First-principles data

At the r2SCAN level, the Sc-Hf-Al compound Sc₅HfAl₆ in Immm, no. 71 shows a permittivity at 633 nm (ε1) of -0.19 and a permittivity at 633 nm (ε2) of 30.

According to r2SCAN, a neutral vanadium-on-lithium antisite defect in lithium vanadium nitride (LiVN₂) in I4̄2d, no. 122 (simulation box of 40 atoms) has a net spin moment of the cell of 3.926 μB.

At the GW (G₀W₀@r2SCAN) level, triclinic copper tungstate shows a quasiparticle weight at valence top of 0.67 and a quasiparticle weight at conduction bottom of 0.67.

At the HSE06 level, the Ga 2p3/2 core level of Ga₂Te₃ (gallium(III) telluride) in Cc, no. 9 shows a binding energy from the valence band top of 1114.28 eV.

At the r2SCAN level, zirconium molybdenum carbide (Zr₂MoC₃) in P6₃/mmc, no. 194 shows an energy of formation of -0.7 eV/atom.

At the r2SCAN level, Ti3Ru2Sn3 in P-62m shows a reflectance (450 nm) of 54 %, a reflectance (550 nm) of 58 %, a reflectance (633 nm) of 57 % and a reflectance (650 nm) of 57 %.

According to LDA, the Ba-Pt-Ir-Ga compound BaPtIrGa₂ in I4̄m2, no. 119 (remark: doubtful: it includes the strain energy of another functional's geometry) has an energy of formation of -0.6 eV/atom.

According to PBEsol, Ta3Nb2CrC6 in P3m1 (-1.5% uniaxial strain along [1-100]) has a mean transverse strain of 0.394 %.

According to r2SCAN+rVV10, Ge1 In5 Sb3 Te1 in P1, no. 1 has a lattice thermal conductivity in its best direction at 300 K by the Boltzmann equation in r2SCAN of 5.99 W/(m K).

At the r2SCAN+rVV10 level, As1 Ca4 Cl5 in C2/m, no. 12 shows an energy above hull of 21 meV/atom, a cohesive energy of 4.32 eV/atom and a density of 2.50 g/cm³.

In the lab, K2ZrSi3O9 (P63/m) shows a refractive index of 1.627 (wadeite, single crystal, at 589 nm, in the basal plane, natural mineral, minor Ti and Na). In the lab, K2ZrSi3O9 (wadeite, P-6) shows a size of the birefringence of 0.03 (at 589 nm). At the r2SCAN shifted to the HSE06 gap level, K2ZrSi3O9 in P63/m shows a refractive index at long wavelengths of 1.63, an electronic permittivity of 2.65, a refractive index at 589 nm of 1.64, a birefringence at long wavelengths of 0.025, a birefringence at 589 nm of 0.027 and a Abbe number of 59.

According to r2SCAN, Cl6 Gd3 N1 in P1̄, no. 2 (remark: the magnetic order is undecided) has a largest atomic moment of 6.85 μB, a magnetisation of 0.00 T and a lead of parallel spins over the best other order of -2 meV per magnetic atom.

At the r2SCAN level, BaCa2MgIn4 in R-3m shows a plasma frequency of 2.45 eV, a rms Fermi velocity of 4.65 ×10⁵ m/s, a resistivity times mean free path of 41.7 ×10⁻¹⁶ Ω m², a lowest plasma frequency of 1.91 eV, a highest plasma frequency of 2.67 eV and a resistivity times mean free path along best axis of 36.3 ×10⁻¹⁶ Ω m².

At the r2SCAN+rVV10 level, rubidium lithium uranium selenide (Rb₃LiU₃Se₈) in R3̄m, no. 166 shows an energy above hull of 34 meV/atom, a cohesive energy of 4.45 eV/atom, a density of 5.57 g/cm³ and a formation energy with spin-orbit coupling of -1.540 eV/atom.

At the r2SCAN+rVV10 level, TiTe₂ (titanium ditelluride) in P6₃mc, no. 186 shows an elastic constant (C11) of 78.2 GPa, an elastic constant (C12) of 20.5 GPa, an elastic constant (C13) of 14.2 GPa, an elastic constant (C33) of 33.3 GPa and an elastic constant (C44) of 9.2 GPa.

According to r2SCAN, yttrium iron boride (YFeB₁₄) in Imma, no. 74 has a mean Bader charge (Y) of 1.81 e, a mean Bader charge (Fe) of 0.87 e and a mean Bader charge (B) of -0.19 e.

At the r2SCAN level, the Y-Pd-Pt compound Y₃PdPt₂ in Cmmm, no. 65 shows a unscreened plasma energy of free electrons of 6.35 eV, a least unscreened plasma energy over polarisations of 5.90 eV, a lowest plasmon of 10.83 eV, a plasmonic quality −ε1/ε2 at 633 nm of 0.55, a sunlight absorbed by an opaque piece of 39 % and a daylight through a 10 nm film of 46 %.

According to r2SCAN, the (10-1) surface of B4C in Cm (remark: may be polar) has a surface energy of 3.5 J/m2.

At the r2SCAN level, Mn2CoGe in P4/mmm (remark: metallic, and in good metals electrons carry most of the heat) shows a bulk over shear modulus of 2.05, a longitudinal sound speed of 5.39 km/s, a transverse sound speed of 2.93 km/s, a mean sound speed of 3.27 km/s, a Debye temperature of 410 K and a minimum lattice thermal conductivity of 1.1 W/(m K).

At the HSE06 on a learned potential's paths level, aluminum diffusion via vacancies in Al4 As3 Sb1 in P4̄3m, no. 215 (ion charge: 3, path: the easiest) shows a migration barrier of 1.53 eV.

At the r2SCAN+rVV10 level, glassy germanium-antimony-tellurium (28 at.% Ge, 35 at.% Sb and 37 at.% Te) (remark: a learned potential made the glass) shows a density of 5.830 g/cm³, a Young's modulus of 30.630 GPa, a mean coordination of 3.020, a mean bond length of 2.781 Å and a formation energy of 0.077 eV/atom.

According to r2SCAN+rVV10, barium lanthanum sulfide (BaLa₂S₄) in Cmcm, no. 63 has a computed least direct gap of 2.01 eV.

According to r2SCAN+D4, AlSiS in R-3m has an energy of formation of -0.7 eV/atom.

According to PBEsol, AuMgBi in F-43m (at 3 GPa) has a lowest optical phonon at the zone centre (negative if imaginary) of 115.8 cm⁻¹.

At the LDA level, Bi2OS2 in P4/nmm (-1.5% biaxial strain in the (001) plane) shows a hole mass (harmonic mean over directions) of 0.172 m_e.

At the G₀W₀@r2SCAN (with r2SCAN's spin-orbit coupling added) level, TlSeS in C2 shows a computed least direct gap by G0W0 with spin-orbit coupling of 1.81 eV and a computed excess of the least direct gap over the band gap by G0W0 with spin-orbit coupling of 0.31 eV.

According to HSE06+SOC, strontium platinum arsenide (SrPt₄As₆) in C2/c, no. 15 has a undoped conductivity over relaxation time (third, 300 K) of 0.00012 ×10¹⁸ per Ω m s, a undoped conductivity over relaxation time (third, 600 K) of 0.045 ×10¹⁸ per Ω m s and a undoped conductivity over relaxation time (third, 900 K) of 0.42 ×10¹⁸ per Ω m s.

According to r2SCAN+rVV10 shifted to the HSE06 gap, Te₂Br (ditellurium bromide) in Cm, no. 8 has a computed onset above band gap of 0.08 eV, an onset of direct absorption at 10 per μm of 1.22 eV, a direct absorption at 589 nm of 29 per μm and an efficiency of an ideal solar cell 0.5 μm thick by direct absorption of 30.3 %.

At the r2SCAN level, the (101) surface plane of cesium lithium bismuth oxide (Cs₂LiBiO₃) in Pnma, no. 62 shows a surface ionization energy of 3.4 eV.

According to r2SCAN, zirconium cobalt carbide (ZrCoC) in P6̄2m, no. 189 has a lattice constant a of 6.037 Å and a lattice constant c of 3.258 Å.

At the HSE06 level, Sb2SeO6 in Ccce shows a volume of 13 Å³/atom.

According to r2SCAN, the Ba-Ga-Bi compound Ba₅Ga₅Bi in P6̄m2, no. 187 has a sunlight absorbed by an opaque piece of 49 %, a daylight through a 10 nm film of 28 %, a width of hyperbolic range of 0.00 eV and a mean interband ε2 from 800 to 2500 nm of 21.